First-principles data

compound	symmetry	method	mean Bader atomic volume of strontium [Å3]	mean Bader atomic volume of tellurium [Å3]	mean Bader atomic volume of oxygen [Å3]
O₈SrTe₃	P4₂/m	DFT (r2SCAN)	16.1	13.4	12.9